Computed values

Formula; Method; Remark; Resistivity ρ at 300 K (Kubo-Greenwood) [μΩ-cm]
amorphous zirconium-copper (80 at.% Zr and 20 at.% Cu); r²SCAN; a learned potential made the glass; 158